PBE+D3(BJ) gives SnPtTe4 in P2/m a unit cell volume (Z = 1) of 161.7 Å³ and a volume per atom of 26.95 Å³.
PBEsol gives Al2TaTi in Pmmm a unit cell volume of 64.14 Å³, a number of formula units Z of 1 and a volume per atom of 16.04 Å³.
r²SCAN predicts that SrSiBi2O8 in P-3 has a unit cell volume (12 atoms) of 166.0 Å³.
PBEsol gives AgInS2 in Pmn21 a unit cell volume of 192.9 Å³, a number of atoms in the cell of 8 and a volume per atom of 24.11 Å³.
r2SCAN+U predicts that Fe2NiSiO6 in Cmme has a unit cell volume (Z = 4) of 412.8 Å³ and a volume per atom of 10.32 Å³.
r²SCAN gives TcMoW3N3 in P3m1 a unit cell volume (8 atoms) of 91.36 Å³.
r²SCAN gives Pd3Rh in Pmmm (remark: doubtful) a unit cell volume of 59.32 Å³, a number of atoms in the cell of 4 and a volume per atom of 14.83 Å³.
r²SCAN predicts that PtTi3N in I4/mcm has a unit cell volume (Z = 4) of 272.2 Å³.
r²SCAN gives In6AsP5 in P31m a unit cell volume (12 atoms) of 314.0 Å³.
r²SCAN predicts that Mo6KSe2S10 in P-1 has a unit cell volume (Z = 1) of 451.4 Å³.
PET-OMat-S (machine-learned potential) predicts that Cd2TeSe in P-4m2 has a unit cell volume (4 atoms) of 132.2 Å³.
PET-OMAD-S (machine-learned potential) gives YScInN3 in Imm2 a unit cell volume of 152.3 Å³ and a number of formula units Z of 2.
r²SCAN predicts that Mn2V in P-3m1 has a unit cell volume (Z = 2) of 83.76 Å³ and a volume per atom of 13.96 Å³.
MACE-MPA-0 (machine-learned potential) gives Zn3CdTe4 in Pm a unit cell volume (8 atoms) of 252.2 Å³ and a volume per atom of 31.53 Å³.
PBEsol predicts that Sr6CN2S in P4/mmm has a unit cell volume (Z = 1) of 245.3 Å³ and a volume per atom of 24.53 Å³.
r2SCAN+U predicts that WTaBa2O6 in Fm-3m has a unit cell volume of 557.2 Å³, a number of formula units Z of 4 and a volume per atom of 13.93 Å³.